Calculated properties

r²SCAN predicts that monoclinic O11Pr2Te4 (space group C2/c) has a heat capacity per unit mass at constant volume and 298 K of 0.348 J/g·K.